Computed values

* Mg2InSbN4 (Pmn21, orthorhombic), self-trapped electron polaron: DFT-r2SCAN (remark: no self-trapped carrier was found) polaron self-trapping energy 0.00 eV
* Ba(BF4)2 (C2/m, monoclinic), self-trapped electron polaron: DFT-r2SCAN polaron self-trapping energy 0.93 eV, Ec − Et 2.55 eV, lattice deformation energy 1.62 eV
* Ag2BeSnS4 (I-4, tetragonal), self-trapped electron polaron: DFT-r2SCAN (remark: no self-trapped carrier was found) polaron self-trapping energy 0.00 eV
* α-KHF2 (I4/mcm), self-trapped electron: DFT-r2SCAN (remark: no self-trapped carrier was found) polaron self-trapping energy 0.00 eV